Computed values

o-Fe$_7$C$_3$ (No. 62)
functional: vdW-DF-cx
net magnetic moment: 11.52 μB/formula unit

Pr$_{24}$Mg$_7$Al (No. 123)
functional: DFT-r2SCAN
remark: 4f moments left out
net magnetic moment: 0.00 μB/formula unit

NbIr$_2$ (No. 71)
functional: DFT-r2SCAN
net magnetic moment: 0.00 μB/formula unit

Sr2SbI (R-3m)
functional: r²SCAN+rVV10
net magnetic moment: 0.00 μB/formula unit

Cu$_2$Cr$_2$Ti$_3$Se$_8$ (No. 164)
functional: r²SCAN+rVV10
net magnetic moment: 10.00 μB/formula unit

NaCaAsO4 (Cmcm)
functional: DFT-r2SCAN
net magnetic moment: 0.00 μB/formula unit

Li$_4$Ti$_5$V$_3$O$_{16}$ (No. 8)
functional: DFT-r2SCAN
remark: other calculations of this phase find no net moment
net magnetic moment: 7.0 μB/formula unit

LiSr$_2$SiCl (No. 194)
functional: r²SCAN+rVV10
net magnetic moment: 0.00 μB/formula unit

AgC (No. 187)
functional: DFT-r2SCAN
net magnetic moment: 0.00 μB/formula unit

Sc$_2$GaTiO$_6$ (No. 57)
functional: r²SCAN+U
net magnetic moment: 0.00 μB/formula unit

SmAuAl$_3$ (No. 107)
functional: DFT-r2SCAN
remark: 4f moments left out
net magnetic moment: 0.00 μB/formula unit

Ni$_2$B$_2$O (No. 139)
functional: DFT-PBE
net magnetic moment: 0.00 μB/formula unit

TlAgZn$_7$Be$_7$S$_{16}$ (No. 1)
functional: r²SCANh
net magnetic moment: 0.00 μB/formula unit

C14 LuMg$_2$ (No. 194)
functional: DFT-r2SCAN
net magnetic moment: 0.00 μB/formula unit

FeIr$_3$ (No. 139)
functional: HSE03
net magnetic moment: 3.86 μB/formula unit

PbReO$_4$Cl (No. 31)
functional: r²SCAN+rVV10
net magnetic moment: 0.00 μB/formula unit

LiMn$_3$(PO$_4$)$_3$ (No. 15)
functional: r²SCAN+U
net magnetic moment: 13.00 μB/formula unit

Ti$_2$GeSi$_3$ (No. 20)
functional: DFT-r2SCAN
net magnetic moment: 0.00 μB/formula unit

ReTcAlB$_2$ (No. 63)
functional: DFT-r2SCAN
net magnetic moment: 0.00 μB/formula unit

Pu2SbP (P4/mmm)
functional: DFT-HSE06
remark: another spin order may be lower
net magnetic moment: 9.96 μB/formula unit

Ag$_8$HgIn$_8$GeTe$_7$S$_7$ (No. 1)
functional: HSEsol
net magnetic moment: 0.00 μB/formula unit

BeB$_2$CN$_4$ (No. 82)
functional: DFT-r2SCAN
net magnetic moment: 0.00 μB/formula unit

ZnGa$_2$Se$_4$ (No. 5)
functional: r²SCAN+rVV10
net magnetic moment: 0.00 μB/formula unit

ZrPtGa (No. 190)
functional: DFT-r2SCAN
net magnetic moment: 0.00 μB/formula unit

TaNbO$_5$ (No. 26)
functional: r²SCAN+rVV10
net magnetic moment: 0.00 μB/formula unit

Cs$_4$Au$_2$O (No. 139)
functional: r²SCAN+rVV10
net magnetic moment: 0.00 μB/formula unit

AgFe2GaTe4 (Aem2)
functional: DFT-r2SCAN
remark: not the ground state
net magnetic moment: 7.64 μB/formula unit

Y$_{16}$Ni$_{15}$HfO$_{56}$ (No. 166)
functional: r²SCAN+U
net magnetic moment: 0.00 μB/formula unit

NiNb3S6 (P6322)
functional: DFT-r2SCAN
net magnetic moment: 0.00 μB/formula unit

NbCo$_6$Al$_5$ (No. 65)
functional: DFT-r2SCAN
remark: other calculations of this phase find no net moment
net magnetic moment: 2.71 μB/formula unit

Zr$_2$AsS (No. 160)
functional: DFT-r2SCAN
net magnetic moment: 0.00 μB/formula unit

FeF3 (P6/mmm)
functional: r²SCAN+U
net magnetic moment: 0.00 μB/formula unit